ZnBeO2 (I-42d)
functional: DFT-HSE06
minimum vertical separation between the two lowest conduction bands near the CBM (HSE06, up to 5 eV): 2.78 eV